[HSE06 hybrid DFT] zincblende InP (F-43m, no. 216), boron-on-indium substitution (remark: shallow levels aren't counted): only stable charge = 0 e
[HSE06 hybrid DFT] wurtzite GaN (P63mc), Ge on Ga's site next to Ge on Ga's site (remark: shallow levels aren't counted): only stable charge = 2 e
[HSE06 hybrid DFT] CuAu-I ordered InGaAs2 (P-4m2), Si on Ga's site next to Si on Ga's site, an ordered alloy (remark: Si_Ga–Si_Ga(+2) can rearrange into a lower defect; shallow levels aren't counted): only stable charge = 2 e
[HSE06 hybrid DFT] diamond cubic Si (Fd-3m), S on Si's site next to interstitial Si (remark: S_Si–Si_i(0) has rearranged away from the named sites; shallow levels aren't counted): only stable charge = 0 e